[DFT-HSE06] ZnSb4O9 (P2/c, no. 13): unit cell volume (28 atoms) = 371.0 Å³, volume per atom = 13.25 Å³